Calculated properties

## FeGa₂ (No. 47)
PBEsol+DMFT results
electronic heat capacity coefficient: 9.741 mJ/(mol K²)

## Pd₃Se₂ (No. 155), P = 7.5 GPa
PBEsol+DMFT results
electronic heat capacity coefficient: 4.750 mJ/(mol K²)

## Co₄AgCu (No. 38)
PBEsol+DMFT results
electronic heat capacity coefficient: 198.54 mJ/(mol K²)

## CoB (No. 141)
PBEsol+DMFT results
electronic heat capacity coefficient: 4.258 mJ/(mol K²)
experimental value: CoB (Pnma): Sommerfeld coefficient 0.66 mJ/(mol K²)

## TbPd₂Sn (No. 225), (110) face, film thickness 4.7 Å
PBEsol+DMFT results
electronic heat capacity coefficient: 5.116 mJ/(mol K²)

## RuIrO4 (I41md)
PBEsol+DMFT results
electronic heat capacity coefficient: 10.380 mJ/(mol K²)

## RhPdAs, (10-10) film, about 11 Å thick (on the ordered crystal's own axes), with Cu for the outermost Pd
PBEsol+DMFT results
electronic heat capacity coefficient: 2.748 mJ/(mol K²)

## CuNi (No. 164), (2,2) superlattice
PBEsol+DMFT results
electronic heat capacity coefficient: 13.764 mJ/(mol K²)